Co(HSeO3)2·2H2O (P21/c)
functional: r2SCAN+U+rVV10
energy above the convex hull: 0.0 meV/atom
crystallographic density D$_{x}$: 3.38 g/cm³

Hg₃RuF₆ (No. 162)
functional: DFT (r2SCAN)
Ru-projected spin moment magnitude from a calculation with spin-orbit coupling: 1.55 μB

C$_{24}$H$_{16}$Mo$_{3}$N$_{4}$O$_{9}$ (C2)
functional: hybrid DFT (HSE06)
computed bandgap: 3.3 eV

SrZn6Ga2 (P4/mmm)
functional: DFT (r2SCAN)
ħω_p (intraband, unscreened): 6.48 eV
lowest bare plasma energy over all polarisations: 6.32 eV
lowest plasmon energy: 12.37 eV
plasmonic quality factor −ε$_{1}$/ε$_{2}$ at 633 nm: 0.06
absorptance averaged over the solar spectrum in the opaque limit: 31 %
T$_{vis}$ of a 10 nm film: 12 %

ζ-Fe2N-type Mo$_{2}$C(111) with a Sb(0001) overlayer
functional: r2SCAN+rVV10
separation work: 1.89 J m-2
contact angle: 0 deg
interface spacing: 1.29 Å

AuHf$_{7}$O$_{16}$ (P1), non-spin-polarized
functional: DFT (r2SCAN)
mean atomic volume: 11 Å³/atom

Hf5Rh4Pd (P4/mmm)
functional: DFT (r2SCAN)
Hf 5d PDOS at E$_{F}$ (states/eV/Hf atom): 0.72
Rh 4d PDOS at E$_{F}$ (states/eV/Rh atom): 0.54
Pd 4d PDOS at E$_{F}$ (states/eV/Pd atom): 0.23

TaMn$_{2}$P$_{2}$ (I4/mmm), in the unit cell of ZrMn$_{2}$P$_{2}$
functional: hybrid DFT (HSE06)
near-Fermi-level density of states (DOS, window half-width ≈ 0.2 eV): 0.505 states/eV per atom

Sc4Ru2Zn (R-3m)
functional: DFT (r2SCAN)
ħω_p (intraband, unscreened): 3.69 eV
lowest bare plasma energy over all polarisations: 3.33 eV
lowest plasmon energy: 12.84 eV
plasmonic quality factor −ε$_{1}$/ε$_{2}$ at 633 nm: 0.06
absorptance averaged over the solar spectrum in the opaque limit: 44 %
T$_{vis}$ of a 10 nm film: 23 %

AgCuCdSiSe$_{4}$ (I$\bar{4}$), promethium atom occupying a cadmium lattice site ($\mathrm{Pm_{Cd}}$), in the growth limit that most favours this defect
functional: r2SCAN with HSE06 band edges
formation energy for E$_{F}$ in the middle of the band gap: 1.23 eV

Sb$_{6}$O$_{7}$(SO$_{4}$)$_{2}$ (Ccc2)
functional: DFT (r2SCAN)
elastic tensor component C$_{11}$: 61.4 GPa
elastic tensor component C$_{12}$: 33.5 GPa
elastic tensor component C$_{13}$: 25.7 GPa
elastic tensor component C$_{22}$: 63.5 GPa
elastic tensor component C$_{23}$: 26.3 GPa
elastic tensor component C$_{33}$: 77.0 GPa

C$_{4}$H$_{4}$O$_{2}$ (P$\bar{1}$), 4 GPa
functional: HSE06+D3
computed min. direct gap: 5.162 eV

Cs$_{3}$MnI$_{5}$ (I4/mcm)
functional: r2SCAN+U+rVV10
elastic tensor component C$_{11}$: 17.4 GPa
elastic tensor component C$_{12}$: 5.9 GPa
elastic tensor component C$_{13}$: 9.9 GPa
elastic tensor component C$_{33}$: 18.7 GPa
elastic tensor component C$_{44}$: 10.2 GPa
elastic tensor component C$_{66}$: 7.1 GPa

Ni$_{8}$Ga$_{2}$Si (C2/m)
functional: DFT (r2SCAN)
elastic tensor component C$_{11}$: 321 GPa
elastic tensor component C$_{12}$: 161 GPa
elastic tensor component C$_{13}$: 128 GPa
elastic tensor component C$_{22}$: 267 GPa
elastic tensor component C$_{23}$: 181 GPa
elastic tensor component C$_{33}$: 338 GPa

NiCuZnAl (P4mm), in the unit cell of PdCuZnAl
functional: DFT (r2SCAN)
average nearest-neighbor distance: 2.557 Å
Ni-site bond length averaged over the 14 nearest neighbours: 2.738 Å

2H-YCuO$_{2}$ (P6$_{3}$/mmc), 2.5 GPa
functional: HSE06+BSE
ground-state direct-exciton binding energy: 0.849 eV
BSE refractive index at 589 nm: 2.370